| Formula | Space group | Method | Remark | Result |
|---|---|---|---|---|
| K2NiCl4 | #139 | HSE06 | other calculations of this phase find no net moment | magnetic moment per formula unit 2.00 μB |
| BaZrP2 | #166 | r2SCAN | - | magnetic moment 0.00 μB per formula unit |
| Ba2Co3S5 | #65 | PBEsol | not the ground state; doubtful: it relaxed to a cell whose proportions differ from the given one's by over 8% | magnetic moment 4.08 μB per formula unit |
| NaCo2In9 | #191 | r2SCAN | the magnetic order is undecided | net magnetic moment 0.00 μB per formula unit |
| CsBOS | #62 | r2SCAN+rVV10 | - | magnetic moment 0.00 μB/formula unit |
| IrPd2Al2Bi | #139 | r2SCAN | - | total spin moment per formula unit 0.00 μB |
| FeCu | #123 | r2SCAN | - | net magnetic moment 2.9 μB/formula unit |
| MnFeSn | #62 | optPBE-vdW | - | magnetic moment 4.86 μB per formula unit |
| RhCuH2 | #187 | r2SCAN | - | total magnetic moment 0.00 μB per formula unit |
| HfTiCrIr | #139 | optPBE-vdW | another spin order may be lower | net magnetic moment 0.69 μB/formula unit |
| LiAg2In4 | #123 | r2SCAN | - | net moment 0.00 μB/formula unit |
| TaV4Al3 | #47 | r2SCAN | - | total magnetic moment 0.00 μB/formula unit |
| shandite-type Co3InSnS2 | - | PBE | - | magnetic moment per formula unit 0.00 μB |
| Zr2Pb15S3 | P-6m2 | r2SCAN | - | net moment 0.00 μB/formula unit |
| SrMg3SiN4 | #88 | r2SCAN | - | total spin moment 0.00 μB/formula unit |
| Ge5Si67As6 | #8 | HSE06 | - | total magnetic moment per formula unit 0.00 μB |
| LiFeCrOsO6 | #146 | r2SCAN | - | net magnetic moment 5.0 μB per formula unit |
| Gd2Fe5Si8 | #164 | PBE+U | another spin order may be lower | total spin moment per formula unit 14.28 μB |
| Cr5ZnN2 | C2/m | r2SCAN | - | net moment 0.00 μB/formula unit |
| Rh7Ni2 | P-31m | HISS | other calculations of this phase find no net moment | total magnetic moment 12.07 μB per formula unit |
| InSbO4 (indium antimonate) | #65 | r2SCAN | - | net magnetic moment 0.00 μB per formula unit |
| Fe6Al2B | #189 | r2SCAN | - | net magnetic moment 14.52 μB per formula unit |
| KBa2SrRu2O9 | #194 | r2SCAN | - | net moment 0.00 μB/formula unit |
| Pt5Ni3 | #166 | PBEsol | another spin order may be lower | total spin moment per formula unit 3.54 μB |